r²SCAN predicts that Pt3Pb2Te2 [Pmmn] (remark: with spin-orbit coupling) has an E_hull (compound itself excluded from the hull) of 70 meV atom⁻¹.